{"formula": "CdPb3S4", "sg": "Amm2, #38", "xc": "rev-vdW-DF2", "volume of the conventional unit cell (Z = 2) [Å³]": 399.3, "volume per atom [Å³]": 24.95}
{"formula": "ScHfC2N5", "sg": "P6_3/mmc, #194", "xc": "r2SCAN+rVV10", "volume of the conventional unit cell (18 atoms) [Å³]": 240.3, "volume per atom [Å³]": 13.35}
{"formula": "CaK2Se2", "sg": "P-3m1", "xc": "DFT (LDA)", "volume of the conventional unit cell (Z = 1) [Å³]": 145.3}
{"formula": "SnCo2MnSc2", "sg": "P-3m1, #164", "xc": "DFT (r2SCAN)", "volume of the unit cell (Z = 1) [Å³]": 96.46, "volume per atom [Å³]": 16.08}